LDA predicts that Al2W3O12 [Pbcn] has a unit cell volume (68 atoms) of 1019 Å³ and a volume per atom of 14.98 Å³.